Q: What does DFT-r2SCAN give for Li2EuGeO2S2 (C2)?
A: The principal EFG component Vzz at the Li site is -0.24 ×10²¹ V/m², the η of the EFG at Li is 0.87, the size of the Li NMR quadrupolar coupling CQ is 0.228 MHz, the highest pure quadrupole resonance frequency of lithium is 0.128 MHz, the principal EFG component Vzz at the Eu site is -11.8 ×10²¹ V/m² and the η of the EFG at Eu is 0.12.

Task: estimate the DFT-r2SCAN result for CaRh2Ga5 (Immm).
Answer: principal EFG component Vzz at the Ca site 2.74 ×10²¹ V/m², η of the EFG at Ca 0.10, size of the Ca NMR quadrupolar coupling CQ 2.70 MHz, highest pure quadrupole resonance frequency of calcium 0.578 MHz, principal EFG component Vzz at the Rh site -5.83 ×10²¹ V/m² and η of the EFG at Rh 0.57

Q: What does DFT-r2SCAN give for orthorhombic yttrium rhodium iridium germanide (Y2RhIrGe2) (Pmc21)?
A: The principal EFG component Vzz at the Rh site is 5.10 ×10²¹ V/m² and the η of the EFG at Rh is 0.62.

Task: estimate the DFT-r2SCAN result for CaCu3Al2 (P6/mmm).
Answer: principal EFG component Vzz at the Ca site 0.88 ×10²¹ V/m², η of the EFG at Ca 0.00, size of the Ca NMR quadrupolar coupling CQ 0.873 MHz, highest pure quadrupole resonance frequency of calcium 0.187 MHz, principal EFG component Vzz at the Cu site -1.06 ×10²¹ V/m² and η of the EFG at Cu 0.68

Task: estimate the DFT-r2SCAN result for ScAgGa2 (Cmcm).
Answer: principal EFG component Vzz at the Ga site 3.09 ×10²¹ V/m², η of the EFG at Ga 0.15, size of the Ga NMR quadrupolar coupling CQ 12.8 MHz and highest pure quadrupole resonance frequency of gallium 6.42 MHz

Task: estimate the DFT-r2SCAN result for tetragonal Au7InAl2 intermetallic (I4/mmm).
Answer: principal EFG component Vzz at the In site -0.94 ×10²¹ V/m², η of the EFG at In 0.00, size of the In NMR quadrupolar coupling CQ 17.5 MHz, highest pure quadrupole resonance frequency of indium 2.92 MHz, principal EFG component Vzz at the Al site 0.88 ×10²¹ V/m² and η of the EFG at Al 0.00

Task: estimate the r2SCAN+rVV10 result for monoclinic In3SiF7 (Cm).
Answer: principal EFG component Vzz at the Si site -0.16 ×10²¹ V/m² and η of the EFG at Si 0.98

Q: What does r2SCAN+rVV10 give for Ra2AgBr6 (P21/c)?
A: The principal EFG component Vzz at the Ag site is -5.33 ×10²¹ V/m², the η of the EFG at Ag is 0.15, the principal EFG component Vzz at the Ra site is 7.72 ×10²¹ V/m² and the η of the EFG at Ra is 0.72.